{"compound": "Cd2HPd6(1 1 1) surface", "space_group": "Fm-3m", "method": "DFT-r2SCAN", "work function Φ [eV]": 4.87}
{"compound": "Mn4RhS8", "space_group": "C2/m", "system": "at a temperature of 600 K", "method": "DFT-r2SCAN", "cubic anharmonic force as a percentage of the harmonic force at classical thermal displacements": 25, "% of heat-carrying phonon scattering from 4ph processes": 8, "coherence contribution to lattice thermal conductivity in percent": 11}
{"compound": "F8Pu2Y", "space_group": "C2/m", "method": "r2SCAN+U", "magnetic moment on the plutonium atom [μB]": 4.79}
{"compound": "CInTiW", "space_group": "P63mc", "method": "PET-OMat-S (machine-learned potential)", "softest optical mode frequency at q = 0 (negative if unstable) [1/cm]": 58.15}
{"compound": "Ca2Se4SrZn", "space_group": "Cmcm", "method": "r2SCAN+rVV10", "electron DOS effective mass [mₑ]": 0.50, "CB effective density of states at 300 K [per cm³]": 8.9e+18, "splitting between the lowest and second-lowest conduction bands [eV]": 0.20, "hole effective mass [mₑ]": 0.70, "hole DOS mass m_dh [mₑ]": 0.83, "valence-band effective DOS at 300 K [per cm³]": 1.9e+19}
{"compound": "PrNi5Sn", "space_group": "P63/mmc", "method": "DFT-r2SCAN", "max. spin moment in a sphere (excl. 4f moments) [μB]": 0.55}
{"compound": "BaCaN4Ti2", "space_group": "P4mm", "method": "DFT-r2SCAN", "low-frequency dielectric constant": 51.9}
{"compound": "AlGaPd4Zr2", "space_group": "P-3m1", "method": "DFT-r2SCAN", "absorption cross section per unit volume of a small sphere in water from 400 to 700 nm [μm²/μm³]": 11, "absorption cross section per unit volume of a small sphere in water from 700 to 1350 nm [μm²/μm³]": 9.5}
{"compound": "BaMg2Ge2", "space_group": "I4/mmm", "method": "r2SCAN with spin–orbit coupling", "remark": "The undoped crystal's own electrons and holes change the coefficient by 10 μV/K or more up to 10²⁰ per cm³ at 300 K, up to 10²¹ at 600 K and up to 10²¹ at 900 K, and the second set's often at heavier doping and lower temperature too. Those values, of which some even have their sign reversed, hang on the overlap, and on giving electrons and holes the same relaxation time. r2SCAN can close a real gap. HSE06 gives these bands no gap", "carrier concentration n = p in the undoped material at 300 K [per cm³]": 4.3e+20, "carrier concentration n = p in the undoped material at 600 K [per cm³]": 5e+20, "carrier concentration n = p in the undoped material at 900 K [per cm³]": 6.2e+20}
{"compound": "As3Fe4O21", "space_group": "Cmm2", "method": "r2SCAN+U", "energy above the convex hull [meV per atom]": 107, "ρ_calc [g cm⁻³]": 2.50}
{"compound": "AlN4Sc3", "space_group": "R-3m", "method": "DFT-r2SCAN", "atomic volume [A^3/atom]": 10.7}
{"compound": "Zn2GaAl2", "space_group": "C2/m", "method": "DFT-r2SCAN", "hyperbolic spectral bandwidth Δ(ħω) [eV]": 0.00, "average interband contribution to Im(ε) in the 800–2500 nm range": 80}